DFT results

monoclinic Br2 Cl1 I1 Zn1 [C2/c, #15]
functional: r2SCAN+rVV10
volume of the conventional unit cell (40 atoms): 1313 Å³
volume per atom: 32.83 Å³

orthorhombic Au6 Bi1 Ga1 [Pmm2, #25]
functional: GGA-PBEsol
volume of the unit cell: 150.9 Å³
number of atoms in the cell: 8

rhombohedral Hg1 S2 Zn1 [R3m, #160]
functional: GGA-PBEsol
unit cell volume (hexagonal axes, 12 atoms): 266.5 Å³

Sr2NdMn3O9 [C2/c]
functional: PBE+U
volume of the conventional unit cell (Z = 4): 704.4 Å³
volume per atom: 11.74 Å³

monoclinic La5 O12 Ta2 [C2/m, #12]
functional: r2SCAN+D3(BJ)-ATM
unit cell volume (Z = 2): 589.5 Å³

alpha-Dy$_{2}$S$_{3}$
functional: HSE06+D3
unit-cell volume (Z = 4): 407.6 Å³

rhombohedral BaBiO$_{3}$
functional: r²SCAN
volume of the unit cell (hexagonal axes): 497.4 Å³
number of atoms in the cell: 30

rhombohedral Al6 As1 Ga1 P6 [R3m, #160]
functional: GGA-PBEsol
unit cell volume (hexagonal axes, 42 atoms): 871.1 Å³

rhombohedral Al3 N7 Sc4 [R3m, #160]
functional: PET-OMat-S (machine-learned potential)
unit cell volume (hexagonal axes, 42 atoms): 428.6 Å³

InThSe [P4/nmm]
functional: r²SCAN
unit-cell volume (6 atoms): 160.9 Å³

Cs2TiF6 [Fm-3m]
functional: r²SCAN
unit cell volume (Z = 4): 737.3 Å³
volume per atom: 20.48 Å³

rhombohedral Be4 Cd1 Se2 Te3 [R3m, #160]
functional: r²SCAN
cell volume V (hexagonal axes, Z = 3): 681.2 Å³